In experiments on Lu2O3 (Ia-3), the linear thermal expansion coefficient is 5.5 10⁻⁶/K (293 K) and the Grüneisen parameter is 1.062 (Mn2O3 type, polycrystal, 293 K, 96% dense). DFT (r2SCAN) gives Lu2O3 (space group Ia-3) a mean linear thermal expansion at 300 K of 6.2 ppm/K, a mean linear thermal expansion from 300 to 1000 K of 7.3 ppm/K, a fully quasi harmonic thermal expansion at 300 K of 6.3 ppm/K, a mean Gruneisen parameter at 300 K of 1.24, a thermal pressure at 300 K of 3.0 MPa/K and a zero point swelling of 0.58 % of volume. DFT (r2SCAN) gives a neutral Cs-on-Ag antisite in Cs2LuAgCl6 (space group Fm-3m) (40-atom cell) a mean outward shift of the defect site's first shell of neighbours of 0.178 Å and a largest shift of a host atom of 1.064 Å. r²SCAN+rVV10 predicts that KTl2InBr4 (space group P2/m) has a field gradient Vzz (K) of 0.073 ×10²¹ V/m², a field gradient's asymmetry (K) of 0.42, a quadrupole coupling size (K) of 0.106 MHz, a highest NQR line (K) of 0.054 MHz, a field gradient Vzz (In) of -0.28 ×10²¹ V/m² and a field gradient's asymmetry (In) of 0.35. DFT-LDA gives germanium at the bismuth position (Ge_Bi) in monoclinic Ba₂BiO₆Sb (substitution level 1/4) (remark: doubtful: it includes the strain energy of another functional's geometry) a substitution energy of 1.04 eV. r²SCAN with HSE06 band edges predicts that phosphorus at the silicon position (P_Si) in Ca₄N₄Si (space group P2₁/c) has a transition level above valence band (+1/0) of 2.43 eV and a transition level below conduction band (+1/0) of 0.03 eV. r²SCAN+rVV10 gives the (010) surface of Zr10Ir9AuGe2Sb8 (space group Cm) a surface ionization energy of 4.21 eV. r²SCAN with HSE06 band edges gives largely disordered LaTi on top of amorphous ZrO₂, with 7 O/nm² at the interface (remark: a learned potential made the glass; doubtful) a hole barrier of 4.439 eV. HISS gives Cd₂FeHgTe₄ (space group Pmm2) a volume of 33.5 Å³/atom. DFT (r2SCAN) gives the (101̄1) surface plane of GaInSc₄Zn₂ (space group R3̄m) (top layer Sc, then Zn, Sc and Ga and, on the other side, top layer In, then Sc) a mean surface energy of 1.49 J/m² and a mean tensile surface stress averaged over directions of 1.1 N/m. r²SCAN+rVV10 predicts that a Zr(101̄0)/Cu(100) junction, lattice match 3 has a work of separation of 3.58 J/m², a shortest distance across of 2.61 Å and a contact potential of -0.791 eV. MACE-MPA-0+D3(BJ) (machine-learned potential) gives Ba₃O₂P₂S₆ (space group P3̄m1) a lowest optical phonon at the zone centre (negative if imaginary) of -43.80 cm⁻¹. r²SCAN+U gives Cl₄H₂Ni₅O₁₆Se₆ (space group C2/c) an electron density of states mass of 2.7 m_e, an effective density of conduction states at 300 K of 1.1e+20 per cm³, a distance to the next conduction band of its spin of 0.00 eV, a distance to the conduction bottom of the other spin of 0.12 eV, a hole mass of 7.4 m_e and a hole density of states mass of 4.8 m_e. r²SCAN+rVV10 gives SrN2I2 (space group C2/m) a hole density of states mass of 4.7 m_e, an effective density of valence states at 300 K of 2.6e+20 per cm³ and a distance to the next valence band of 0.01 eV. r²SCAN+rVV10 gives C₁₂H₁₀N₂O₃ (space group P1̄) a mean Bader charge (C) of 0.18 e, a mean Bader charge (H) of 0.10 e, a mean Bader charge (O) of -0.73 e and a mean Bader charge (N) of -0.49 e. HSE12s predicts that the (101̄0) surface plane of Cu₂Pt (space group P3̄m1) (9.2 Å thin film) has a density of states within about 0.2 eV of the Fermi level of 0.317 states/eV per atom. CHGNet 0.3.0+D3(BJ) (machine-learned potential) predicts that MoN₁₆Pt₇ (space group P1) (small pair separation) has an interaction energy of the pair (negative for attraction) of 0.016 eV.